At the r2SCAN+rVV10 level, monoclinic Pb<sub>2</sub>CdO<sub>2</sub>Cl<sub>2</sub> [C2/m, no. 12] shows a Pb-projected mean phonon frequency of 83 cm⁻¹, a Cd-projected mean phonon frequency of 117 cm⁻¹, an O-projected mean phonon frequency of 376 cm⁻¹ and a Cl-projected mean phonon frequency of 133 cm⁻¹.

At the r2SCAN meta-GGA level, MgTaN2 [I41/amd] shows a Mg-projected mean phonon frequency of 353 cm⁻¹, a Ta-projected mean phonon frequency of 137 cm⁻¹ and a N-projected mean phonon frequency of 533 cm⁻¹.

At the r2SCAN meta-GGA level, tetragonal pentatantalum trisilicide shows a Ta-projected mean phonon frequency of 141 cm⁻¹ and a Si-projected mean phonon frequency of 338 cm⁻¹.

According to r2SCAN+rVV10, orthorhombic Al<sub>2</sub>Se<sub>2</sub>S [Imm2, no. 44] has an Al-projected mean phonon frequency of 318 cm⁻¹, a Se-projected mean phonon frequency of 153 cm⁻¹ and a S-projected mean phonon frequency of 240 cm⁻¹.

At the r2SCAN meta-GGA level, tetragonal Hf<sub>2</sub>RuPdSb<sub>2</sub> [I-42d, no. 122] shows a Hf-projected mean phonon frequency of 125 cm⁻¹, a Ru-projected mean phonon frequency of 187 cm⁻¹, a Pd-projected mean phonon frequency of 154 cm⁻¹ and a Sb-projected mean phonon frequency of 151 cm⁻¹.

At the r2SCAN meta-GGA level, half-Heusler VFeSb shows a V-projected mean phonon frequency of 204 cm⁻¹, a Fe-projected mean phonon frequency of 227 cm⁻¹ and a Sb-projected mean phonon frequency of 153 cm⁻¹.

At the r2SCAN+U level, monoclinic lithium cobalt phosphate (LiCoPO<sub>4</sub>) [C2/c, no. 15] shows a Li-projected mean phonon frequency of 361 cm⁻¹, a Co-projected mean phonon frequency of 202 cm⁻¹, a P-projected mean phonon frequency of 643 cm⁻¹ and an O-projected mean phonon frequency of 514 cm⁻¹.

According to r2SCAN meta-GGA, cubic calcium nitride hydride (Ca<sub>2</sub>NH) [Fd-3m, no. 227] has a Ca-projected mean phonon frequency of 214 cm⁻¹, a N-projected mean phonon frequency of 385 cm⁻¹ and a H-projected mean phonon frequency of 667 cm⁻¹.